Simulation summary

Q: What does r²SCAN+D4+SOC give for Mg₅ZnS₂Se₂Te₂ in P1, triclinic?
A: The volume of the unit cell is 315.2 Å³ and the number of atoms in the cell is 12.

Q: What does r2SCAN meta-GGA give for Fe₃Ga₂ in I4/mmm, tetragonal?
A: The conventional cell volume is 126.7 Å³, the number of atoms in the cell is 10 and the volume per atom is 12.67 Å³.

Task: estimate the mBEEF result for ScMn₂Si₂ in I4/mmm, tetragonal (remark: doubtful).
Answer: volume of the unit cell 146.2 Å³ and number of atoms in the cell 10

Task: estimate the r²SCAN+U result for PbFeO₃ in R-3, rhombohedral.
Answer: unit cell volume (hexagonal axes, Z = 6) 388.2 Å³

Task: estimate the PET-OMAD-S (machine-learned potential) result for Cd2SSe in P3m1.
Answer: volume of the unit cell 105.6 Å³, number of formula units Z 1 and volume per atom 26.40 Å³

Q: What does r2SCAN meta-GGA give for NaSrHO in P4/nmm, tetragonal?
A: The unit cell volume is 127.6 Å³ and the number of atoms in the cell is 8.

Q: What does r2SCAN meta-GGA give for AuInGe in F-43m, cubic?
A: The unit cell volume (12 atoms) is 266.6 Å³.

Task: estimate the r2SCAN meta-GGA result for TaRhGe in Pnma, orthorhombic.
Answer: cell volume 183.2 Å³ and number of atoms in the cell 12

Q: What does DFT (PBE) give for AuSn₈Sb in C222, orthorhombic?
A: The unit cell volume is 566.6 Å³ and the number of atoms in the cell is 20.

Q: What does PET-MAD-S 1.6 (machine-learned potential) give for Sn₃GeO₈ in I-42m, tetragonal?
A: The cell volume is 260.6 Å³ and the number of formula units Z is 2.

Task: estimate the r2SCAN meta-GGA result for SrZn₄Si₃ in P4/mmm, tetragonal.
Answer: conventional cell volume 144.6 Å³, number of formula units Z 1 and volume per atom 18.07 Å³

Q: What does r2SCAN meta-GGA give for MgAs₄ in P2₁/c, monoclinic?
A: The unit-cell volume (Z = 2) is 234.0 Å³.

Q: What does r2SCAN meta-GGA give for Rb₂BiNbO₆ in P4mm, tetragonal?
A: The volume of the conventional unit cell (Z = 1) is 142.8 Å³ and the volume per atom is 14.28 Å³.

Task: estimate the r2SCAN meta-GGA result for Cd₂ZnSeTe₂ in Cmc2₁, orthorhombic.
Answer: cell volume V (Z = 4) 734.4 Å³ and volume per atom 30.60 Å³

Task: estimate the B3LYP result for AgSnSiAs₃ in P1, triclinic.
Answer: volume of the conventional unit cell (Z = 2) 315.0 Å³

Task: estimate the r²SCANh result for lutetium tungstate in Pba2, orthorhombic.
Answer: unit-cell volume (68 atoms) 1097 Å³ and volume per atom 16.13 Å³

Task: estimate the EAM (force field) result for NiCuAl in Imma, orthorhombic.
Answer: cell volume V 165.2 Å³ and number of formula units Z 4

Task: estimate the DFT (PBEsol) result for LiPtGa₂ in Fm-3m, cubic.
Answer: unit cell volume 225.6 Å³ and number of formula units Z 4

Task: estimate the MACE-MPA-0 (machine-learned potential) result for ordered PbGe₀.₅Si₀.₅S₄ in C2/m, monoclinic.
Answer: volume of the conventional unit cell (24 atoms) 556.2 Å³

Q: What does rev-vdW-DF2 give for Hf₄PbSiAs₆ in I-42m, tetragonal?
A: The unit cell volume (24 atoms) is 478.8 Å³.

Task: estimate the DFT (PBEsol) result for InPbSb in Cm, monoclinic.
Answer: volume of the conventional unit cell (Z = 4) 342.9 Å³

Q: What does DFT (PBE) give for NaInSTe in Pmm2, orthorhombic?
A: The conventional cell volume (Z = 3) is 307.7 Å³.

Task: estimate the r2SCAN meta-GGA result for Sr₂Pd₄GaAs₃ in P-4m2, tetragonal.
Answer: unit cell volume (Z = 1) 198.0 Å³

Task: estimate the DFT (PBE) result for CsCeCuTe3 in Cmcm.
Answer: conventional cell volume 887.5 Å³ and number of atoms in the cell 24